Ta(110) on a BAs(110) substrate by r2SCAN+rVV10 => minimum distance across the interface d_min 2.36 Å, interfacial dipole 0.22 eV